Simulation summary

Task: estimate the AM05 result for tetragonal Zr2HfSiO8 (I-4, tetragonal) (remark: doubtful: it includes the strain energy of another functional's geometry).
Answer: E_mix (ref. ZrHfO4 and ZrSiO4, both I41/a) -4.114 meV per atom